Computed values

FeNi5Ga2 (100) surface in I4/mmm, film thickness 7.3 Å
functional: DFT (r2SCAN)
E_vac − E_F: 4.7 eV

Sr2Zn3Ga4Sn in P-4m2
functional: DFT (r2SCAN)
average QTAIM charge of Sr: 1.37 e
average QTAIM charge of Zn: -0.27 e
average QTAIM charge of Ga: -0.41 e
average QTAIM charge of Sn: -0.28 e

MgHg2SeTe2 (010) surface in Cm, film thickness 4.5 Å
functional: HISS+SOC
calculated electronic band gap: 2.7 eV

NaLi2AcP2 in P-3m1, ε_[0001] = +1.6%, uniaxial
functional: PET-OMat-S (machine-learned potential)
volume: 21 Å³/atom

Ba2CuSi3 in Fmmm
functional: DFT (r2SCAN)
rigidity modulus: 43.8 GPa
E: 105 GPa
negative ratio of transverse to axial strain: 0.20
crystallographic density D_x: 4.63 g/cm³
inverse volume compressibility: 58.4 GPa
Ranganathan–Ostoja-Starzewski anisotropy index: 0.18

Cs3TeO4F in P-43m
functional: r²SCAN+rVV10 shifted to the HSE06 gap
optical absorption edge at 10 μm⁻¹ (direct transitions only): 5.89 eV
coefficient of direct absorption for 589 nm light: 0.00 per μm
ideal PCE at 0.5 μm absorber thickness (direct transitions only): 0.0 %

YMoN2 in P-1
functional: r²SCAN, without spin-orbit coupling, at 300 K
electron density-of-states effective mass: 1.54 m_e
m*_DOS,h: 1.67 m_e

Ti6RhTe2 in P-62m
functional: DFT (r2SCAN)
B_0: 132 GPa